Simulation summary

Q: What does r2SCAN+rVV10 give for LiBaTeI [P-3m1]?
A: The unit-cell volume is 307.7 Å³ and the number of atoms in the cell is 8.

Task: estimate the MACE-MPA-0 (machine-learned potential) result for A15 vanadium-gallium.
Answer: cell volume V 109.3 Å³, number of atoms in the cell 8 and volume per atom 13.66 Å³